First-principles data

Within r2SCAN+rVV10, Na2LiAlSb2 (Ibam) is found to have a nearest-neighbour Al–Sb distance of 2.72 Å, a nearest-neighbour Li–Sb distance of 2.84 Å and a nearest-neighbour Na–Sb distance of 3.18 Å.
Within r2SCAN, Ti4MnAl3 (P4/mmm) is found to have a nearest-neighbour Ti–Mn distance of 2.53 Å and a nearest-neighbour Ti–Al distance of 2.78 Å.
Within r2SCAN+rVV10, C₁₀H₁₀CuN₆O₆ (No. 2) is found to have a nearest-neighbour C–H distance of 1.08 Å, a nearest-neighbour O–N distance of 1.22 Å, a nearest-neighbour C–N distance of 1.33 Å and a nearest-neighbour Cu–N distance of 1.99 Å.
Within r2SCAN+rVV10, GaSb₃Sr₃ (No. 64) is found to have a nearest-neighbour Ga–Sb distance of 2.68 Å, a nearest-neighbour Sr–Ga distance of 3.22 Å and a nearest-neighbour Sr–Sb distance of 3.35 Å.
Within r2SCAN+U, double perovskite CoO₆Sr₂Te is found to have a nearest-neighbour Te–O distance of 1.93 Å, a nearest-neighbour Co–O distance of 2.10 Å and a nearest-neighbour Sr–O distance of 2.53 Å.
SrGeTe3 (P21/c) was studied in r2SCAN+rVV10, where its nearest-neighbour Ge–Te distance equals 2.54 Å and its nearest-neighbour Sr–Te distance equals 3.32 Å.
Within r2SCAN, As₈Fe₃Ni (No. 10) is found to have a nearest-neighbour Fe–As distance of 2.32 Å and a nearest-neighbour Ni–As distance of 2.39 Å.
Within r2SCAN, BaMg2N2 (I4/mmm) is found to have a nearest-neighbour Mg–N distance of 2.11 Å and a nearest-neighbour Ba–N distance of 3.21 Å.
Within r2SCAN, beta-cadmium diphosphide (No. 96) is found to have a P–P nearest-neighbor distance of 2.17 Å and a nearest-neighbour Cd–P distance of 2.55 Å.
CoO₇P₂ (No. 14) was studied in r2SCAN+U, where its nearest-neighbour P–O distance equals 1.51 Å and its nearest-neighbour Co–O distance equals 1.82 Å.
Within r2SCAN, AlAu₈Ge₂ (No. 71) is found to have a nearest-neighbour Au–Ge distance of 2.62 Å and a nearest-neighbour Au–Al distance of 2.65 Å.
Within r2SCAN, AlNbNi₂ (No. 194) is found to have a nearest-neighbour Ni–Al distance of 2.41 Å and a nearest-neighbour Ni–Nb distance of 2.57 Å.
Au₃PdSc₄ (No. 47) was studied in r2SCAN, where its nearest-neighbour Sc–Pd distance equals 2.87 Å and its nearest-neighbour Sc–Au distance equals 2.89 Å.
Within r2SCAN, AlAuLa₂ (No. 123) is found to have a nearest-neighbour La–Au distance of 3.26 Å and a nearest-neighbour La–Al distance of 3.32 Å.
Within r2SCAN+rVV10, C₈H₅FO₄ (No. 11) is found to have a nearest-neighbour H–O distance of 1.02 Å, a nearest-neighbour C–H distance of 1.08 Å, a nearest-neighbour C–O distance of 1.23 Å, a nearest-neighbour C–F distance of 1.34 Å and a C–C nearest-neighbor distance of 1.38 Å.
AsAuC₂Sc₄ (No. 187) was studied in r2SCAN, where its nearest-neighbour Sc–C distance equals 2.28 Å, its nearest-neighbour Sc–As distance equals 2.76 Å and its nearest-neighbour Sc–Au distance equals 2.92 Å.